* BaCaMo4O8 (space group Amm2), +1.2% uniaxial strain along [001]: PBEsol+DMFT largest lasting magnetic moment of any d shell in the paramagnetic regime 0.751 μB, largest instantaneous d-shell magnetic moment 1.728 μB, quasi-particle mass in units of the bare band mass 2.780